First-principles data

Formula & Space group & Method & Remark & Magnetic moment per formula unit [μB] \\
\hline
hexagonal MnNbSi & #189 & DFT (PBEsol) & other calculations of this phase find no net moment & 0.62 \\
tetragonal FeCdO$_2$ & #123 & LAK & another spin order may be lower & 4.04 \\